r2SCAN+rVV10 run on CaLaCd₂Si₂ [Imm2] finished: cell volume (24 atoms) = 576.8 Å³